DFT results

SnInCuS4 thiospinel in Imma; the study of doping limits (r2SCAN+rVV10, against HSE06's band edges); n-type doping limit below the conduction-band bottom -0.26 eV; p-type doping limit above the valence-band top 0.61 eV
Pm-3m NbRh3(100) on C2/m As2Te3(001); r2SCAN+rVV10 with HSE06 band edges (remark: this method failed a lab check: a barrier's change between two metals on one substrate); electron barrier -0.06 eV; hole barrier 0.72 eV
rock-salt ytterbium(II) selenide; r²SCAN; energy of formation -2.20 eV per atom [observed: formation enthalpy -443.9 kJ/mol (298 K, mean of second and third law, EuSe thermal functions used, Knudsen weight loss)]
rhombohedral Sn3WP6O24 in R3, evaluated at temperature T = 300 K; r²SCAN; cubic forces at classical thermal displacements percent of harmonic 13
CaBiO2I in I4mm; r2SCAN+rVV10; energy of formation -2.03 eV per atom
(110) tetragonal silver copper manganese selenide AgCu2MnSe4 surface in I-42m, outermost layer a half-occupied layer of Cu, subsurface Se; r²SCAN; tensile surface stress averaged over directions 0.6 N/m
hydrogen bromide phase III; HSE; computed least direct gap 5.93 eV; computed band gap with spin-orbit coupling 5.86 eV
Na2CS3 in C2/c; r²SCAN; energy above hull 98 meV/atom; cohesive energy 3.70 eV/atom; density 1.99 g/cm³